1. CsRbPb2Sn2O7 (No. 143): DFT-PBEsol conventional cell volume 286.8 Å³, number of atoms in the cell 13
2. Fr2BaCl4 (I4/mmm): DFT-PBEsol conventional cell volume (14 atoms) 608.0 Å³, volume per atom 43.43 Å³
3. Ca3GeF2 (No. 63): MS1 conventional cell volume (Z = 4) 531.2 Å³
4. BaCu3AuTe2 (No. 11): DFT-r2SCAN conventional cell volume 316.4 Å³, number of formula units Z 2